crystal; space group; theory; result
Sc3Mg6Ag; P21/m; r²SCAN; total spin moment per formula unit 0.91 μB
LaYTe3; Fddd; r2SCAN+rVV10; net magnetic moment 0.00 μB/formula unit
AgCoF4; Cmcm; r2SCAN+U; total magnetic moment 0.00 μB per formula unit
Ca4Ge2S3; R-3m; r2SCAN+rVV10; total magnetic moment 0.00 μB per formula unit